Calculated properties

## Sr2Al7Si (P-4m2, #115)
r2SCAN meta-GGA results
elastic constant (C11): 89.4 GPa
elastic constant (C12): 43.6 GPa
elastic constant (C13): 33.3 GPa
elastic constant (C33): 130 GPa
elastic constant (C44): 36.0 GPa
elastic constant (C66): 28.1 GPa

## Zr2Pd2Zn3 (C2/m)
r2SCAN meta-GGA results
elastic constant (C11): 200 GPa
elastic constant (C12): 106 GPa
elastic constant (C13): 100 GPa
elastic constant (C22): 213 GPa
elastic constant (C23): 100 GPa
elastic constant (C33): 195 GPa

## Cd3(BO3)2 (cadmium orthoborate) (P-1, #2)
r2SCAN meta-GGA results
elastic constant (C44): 30.0 GPa
elastic constant (C55): 38.9 GPa
elastic constant (C66): 33.7 GPa
elastic constant (C14): -2.2 GPa
elastic constant (C15): -9.2 GPa
elastic constant (C16): -12.7 GPa

## Y2CuZn2 (C2/m, #12)
r2SCAN meta-GGA results
elastic constant (C46): 5.3 GPa